Calculated properties

## O5TeZr (#15)
DFT (r2SCAN) results
constant-volume specific heat capacity at 298 K: 0.427 J/(g K)

## MoTeSe (R3m)
r2SCAN+rVV10 and r2SCAN results
dimensionless Fröhlich coupling strength for electrons: 0.062
electron polaron binding energy Ep: 1.7 meV
effective mass of the electron polaron: 0.58 m_0
Fröhlich coupling constant α for holes: 0.086
E_bind of the hole polaron: 2.4 meV
m* (hole polaron): 1.1 m_0

## Ti3ZnC (Pm-3m)
DFT (r2SCAN) results
absorption cross section per unit volume of a small sphere in water from 400 to 700 nm: 13 μm²/μm³
absorption cross section per unit volume of a small sphere in water from 700 to 1350 nm: 3.5 μm²/μm³

## LuSe2 (P4/nmm)
DFT (r2SCAN) results
mean atomic volume: 22 Å3/atom

## K3O6Sr2Ta (#12)
DFT (r2SCAN) results
Ta quadrupolar coupling magnitude: 342 MHz
maximum tantalum nuclear quadrupole resonance (NQR) frequency: 72.6 MHz

## AgAuF6 (#149)
DFT (r2SCAN) results
largest squared electromechanical coupling factor for thickness-shear vibration: 2.3 %
highest transverse thin-film piezoelectric coefficient e31,f: 0.25 C/m2
highest piezoelectric harvester figure of merit: 0.69 GPa

## AgZnSb (Aem2)
DFT (r2SCAN) results
imaginary part of the interband dielectric function at 3 eV: 22
imaginary part of the interband dielectric function at 5 eV: 6.2

## Al4GaPt3Sr2 (#115)
DFT (r2SCAN) results
aluminum 3p occupation number per atom: 2.2
EF-referenced center of mass of the occupied Al 3p partial DOS: -3.26 eV